HSEsol run on tetragonal BO4V in I-4 (remark: without LO-TO splitting) finished: highest-frequency Γ mode without LO–TO splitting = 1140 cm-1
r2SCAN+U run on orthorhombic CrO4W in Cmmm (remark: without LO-TO splitting) finished: highest-frequency Γ mode without LO–TO splitting = 822 cm-1
PBEsol run on monoclinic CaLa2O6Ti in C2/m (remark: without LO-TO splitting) finished: highest-frequency Γ mode without LO–TO splitting = 686 cm-1
PBEsol run on GaAl2Sb3 in Imm2 (remark: without LO-TO splitting) finished: highest-frequency Γ mode without LO–TO splitting = 313 cm-1
vdW-DF run on RhAu in I41/amd (remark: without LO-TO splitting) finished: highest-frequency Γ mode without LO–TO splitting = 174 cm-1
BEEF-vdW run on SrAg2O2 in I41/amd (remark: without LO-TO splitting) finished: highest-frequency Γ mode without LO–TO splitting = 496 cm-1
LDA run on tetragonal GaIn3Sb4 in P-4m2 (remark: without LO-TO splitting) finished: highest-frequency Γ mode without LO–TO splitting = 206 cm-1
r2SCAN run on tetragonal CoFeTa4 in I422, +4.5% [110]/[001] shear strain (remark: without LO-TO splitting) finished: highest-frequency Γ mode without LO–TO splitting = 304 cm-1
PET-MAD-S 1.6 (machine-learned potential) run on HfPbGe2O8 in Pmmm (remark: without LO-TO splitting) finished: highest-frequency Γ mode without LO–TO splitting = 790 cm-1
HSE06 run on tetragonal HfMg3Y2 in P4/mmm (remark: without LO-TO splitting) finished: highest-frequency Γ mode without LO–TO splitting = 248 cm-1
LDA run on orthorhombic GeS in Pnma, uniaxially strained by -1.6% along [001] (remark: doubtful: it relaxed to a cell whose proportions differ from the given one's by over 8%; without LO-TO splitting) finished: highest-frequency Γ mode without LO–TO splitting = 312 cm-1
r2SCAN+U run on monoclinic CsMoO7P2 in P2_1/c (remark: without LO-TO splitting) finished: highest-frequency Γ mode without LO–TO splitting = 1248 cm-1
r2SCAN+rVV10 run on Mg2Ga2Se5 in P-3m1 (remark: without LO-TO splitting) finished: highest-frequency Γ mode without LO–TO splitting = 338 cm-1
PET-OMat-S (machine-learned potential) run on tetragonal Al2Ga3N5 in I-4m2 (remark: without LO-TO splitting) finished: highest-frequency Γ mode without LO–TO splitting = 761 cm-1
EAM (force field) run on Co5Pt4Ni in P3m1 (remark: without LO-TO splitting) finished: highest-frequency Γ mode without LO–TO splitting = 304 cm-1
r2SCAN run on orthorhombic La4O4Se3 in Amm2, -2.4% biaxial strain in (010), no Poisson relaxation (remark: without LO-TO splitting) finished: highest-frequency Γ mode without LO–TO splitting = 496 cm-1